Simulation summary

formula  symmetry  theory  result
BiTaO4  C2, monoclinic  r2SCAN meta-GGA  cell volume V 184.5 Å³; number of formula units Z 2
In2Sc3P2N3  C2/m, monoclinic  DFT (PBEsol)  cell volume V (20 atoms) 306.3 Å³
stannite Cu2ZnSiTe4  I-42m  PET-OMat-S (machine-learned potential)  cell volume V (Z = 2) 436.2 Å³
HfTiNbN3  I4mm, tetragonal  r2SCAN meta-GGA  cell volume V 129.2 Å³; number of formula units Z 2
TmNiAs  P63/mmc, hexagonal  DFT (PBE)  cell volume V (12 atoms) 212.2 Å³
Ti2TaO2N  P-6m2  r2SCAN meta-GGA  cell volume V 190.8 Å³; number of formula units Z 3; volume per atom 10.60 Å³
Ba2SrHf3O9  Cmmm, orthorhombic  DFT (PBE)  cell volume V 435.8 Å³; number of atoms in the cell 30
PtCoGeSi  Pmc21, orthorhombic  DFT (PBEsol)  cell volume V (Z = 2) 109.7 Å³; volume per atom 13.71 Å³